Task: estimate the r²SCAN result for Sc4AsS4 (space group I4/m).
Answer: maximum ρλ over the transport axes 31.7 ×10⁻¹⁶ Ω m²

Task: estimate the r²SCAN result for H-LaBO$_{3}$.
Answer: Frohlich constant for electrons 5.94, hole Fröhlich coupling constant 4.55, binding energy E$_{pol}$ of a hole polaron 271 meV and mean LO phonon frequency ω$_{LO}$ 56 meV

Task: estimate the r²SCAN result for VCr2Pd9 (space group P4/mmm) (remark: metallic, and in good metals electrons carry most of the heat).
Answer: B/G 2.62, longitudinal sound velocity 4.96 km s⁻¹, sound velocity v$_{T}$ (shear mode) 2.49 km s⁻¹, Debye velocity 2.80 km s⁻¹, Debye temperature θ$_{D}$ 340 K and minimum lattice thermal conductivity 0.92 W/m·K

Task: estimate the r2SCAN+U result for Fr$_{2}$CrF$_{5}$ (space group P4/mmm).
Answer: mean atomic volume 22.9 Å^3/atom

Q: What does r2SCAN and PBEsol+U give for CrAsTe (space group P213)?
A: The static dielectric constant ε$_{0}$ is 22.9.

Q: What does r²SCAN give for SrYAuSi$_{3}$ (space group Fmmm)?
A: The bulk elastic modulus is 87 GPa.

Task: estimate the HSE result for the Zn 2p3/2 core level of ordered ZnSe$_{0.75}$S$_{0.25}$ (space group P$\bar{4}$3m).
Answer: binding energy E$_{B}$ (E$_{VBM}$ = 0) 1018.19 eV

Q: What does r²SCAN give for Ca$_{2}$MgAsP (space group Cmc2$_{1}$)?
A: The average Bader charge of Ca is 1.43 e, the average Bader charge of Mg is 1.57 e, the average Bader charge of As is -2.21 e and the average Bader charge of P is -2.22 e.

Q: What does r²SCAN give for SrCo$_{2}$Ga$_{2}$ (space group I4/mmm)?
A: The plasma frequency ω$_{p}$ is 0.75 eV, the rms Fermi velocity ⟨v_F²⟩^(1/2) is 2.38 ×10⁵ m/s, the resistivity–mean free path product (ρλ) is 215 ×10⁻¹⁶ Ω m², the ω$_{p}$,min is 0.62 eV, the max. plasma freq. is 0.81 eV and the resistivity–mean free path product along the best axis is 186 ×10⁻¹⁶ Ω m².

Q: What does r²SCAN give for Hf2CuP (space group P21/m)?
A: The mean atomic volume is 16.4 Å^3/atom.

Q: What does r²SCAN give for ZnSnTeO$_{6}$ (space group P321) (remark: without LO-TO splitting)?
A: The highest-frequency Γ mode without LO–TO splitting is 794 cm⁻¹.

Task: estimate the r2SCAN+rVV10 result for Mg$_{2}$Al$_{2}$Te$_{2}$Se$_{3}$ (space group P$\bar{3}$m1).
Answer: B/G 1.72, longitudinal sound velocity 3.81 km s⁻¹, sound velocity v$_{T}$ (shear mode) 2.18 km s⁻¹, Debye velocity 2.42 km s⁻¹, Debye temperature θ$_{D}$ 244 K and minimum lattice thermal conductivity 0.52 W/m·K

Task: estimate the r2SCAN0 result for o-Fe$_{7}$C$_{3}$ (space group Pnma) (remark: it relaxed far from the starting structure).
Answer: spin contribution to the Fe magnetic moment 3.34 Bohr magnetons

Task: estimate the HSE06+D3(BJ) result for C$_{18}$H$_{14}$O$_{2}$Se$_{2}$ (space group P$\bar{1}$).
Answer: calculated band gap E$_{g}$ 1.16 eV

Q: What does r²SCAN give for MnCoGa2 (space group I4/mmm)?
A: The bulk elastic modulus is 130 GPa.

Task: estimate the r2SCAN with HSE06 band edges result for antisite Zn on the Se sublattice in ZnBe$_{2}$Se$_{3}$ (space group Cc) (4a (0.1, 0.42, 0.37), allowed μ$_{i}$ giving the lowest defect ΔH$_{f}$) (remark: further charges may be stable).
Answer: formation energy ΔE$_{f}$ with the Fermi level at the center of the bandgap 3.54 eV

Task: estimate the r²SCAN result for Fe$_{2}$AlB$_{2}$ (space group P4/mbm).
Answer: ε$_{2}$ at 3 eV excluding the intraband (Drude) term 15 and ε$_{2}$ at 5 eV excluding the intraband (Drude) term 11

Task: estimate the PBEsol+DMFT result for Sc$_{4}$MoAl$_{3}$ (space group Fmmm).
Answer: largest screened d-shell local moment in the paramagnetic phase 0.094 Bohr magnetons, largest instantaneous d-shell moment m$_{inst}$ 1.667 Bohr magnetons and quasiparticle mass renormalization 1.029

Task: estimate the r2SCAN+U result for MnTiO$_{3}$ (space group C2/m).
Answer: splitting between the top valence band and the next same-spin band 0.04 eV

Q: What does r²SCAN give for Th$_{3}$Au$_{4}$ (space group R$\bar{3}$)?
A: The bulk elastic modulus is 108 GPa.

Q: What does r2SCAN+rVV10 give for LiOH (001) [P4/nmm] deposited on GaAs (100) [F$\bar{4}$3m]?
A: The work of separation per unit area is 0.369 J m⁻², the shortest distance across the interface is 1.98 Å and the dipole-induced potential shift at the interface is -2.59 eV.

Q: What does r²SCAN give for AgTlSe$_{2}$O$_{8}$ (space group C2/m)?
A: The mean atomic volume is 15.1 Å^3/atom.

Q: What does r2SCAN+U shifted to the HSE06 gap give for CaCoF$_{5}$ (space group C2/m)?
A: The RI (long-wavelength limit) is 1.50, the ε$_{∞}$ is 2.24, the refractive index at 589 nm is 1.52, the zero-frequency electronic birefringence Δn(0) is 0.092, the double refraction for 589 nm light is 0.103 and the reciprocal dispersive power is 34.

Q: What does r2SCAN+rVV10 give for CuC$_{3}$N$_{3}$H$_{5}$SBr (space group P2$_{1}$/c)?
A: The density is 2.51 g/cc, the energy relative to competing phases is 227 meV/atom and the cohesive energy (E$_{coh}$) is 4.25 eV per atom.

Q: What does r2SCAN+rVV10 give for Cs2MnP2Se6 (space group P21/c)?
A: The mean atomic volume is 29.8 Å^3/atom.

Q: What does r²SCAN give for MnRuGe4 (space group I4/mcm)?
A: The mean Mn Bader volume is 11.8 Å³, the mean Ru Bader volume is 16.5 Å³ and the mean Ge Bader volume is 17.1 Å³.

Task: estimate the HSEsol result for W$_{7}$Co$_{6}$ (space group R$\bar{3}$m) (-1.2% isotropic strain within the (10$\bar{1}$0) plane).
Answer: density of electronic states g(E) within roughly 0.4 eV on either side of the Fermi level 0.497 states/eV per atom

Q: What does GGA-PBEsol give for Ta$_{4}$WRu$_{3}$ (space group P4/mmm)?
A: The ΔH$_{f}$ is -0.27 eV per atom.

Task: estimate the r²SCAN result for Au4Ga2Sn (space group R-3m).
Answer: mean Au Bader volume 23.4 Å³, mean Ga Bader volume 15.2 Å³ and mean Sn Bader volume 19.1 Å³

Task: estimate the r²SCAN result for C14 ZrAl2 (space group P63/mmc).
Answer: net magnetic moment μ 0.00 μB per atom

Task: estimate the HSE result for Ba3Mg3Pd3Zn2Cd (space group Cm).
Answer: ΔH$_{f}$ -0.50 eV per atom

Q: What does r²SCAN give for tetragonal SiS2 (space group I-42d)?
A: The square root of the per-axis mean-square displacement (MSD) of Si at 0 K is 0.049 Å and the square root of the per-axis mean-square displacement (MSD) of S at 0 K is 0.055 Å.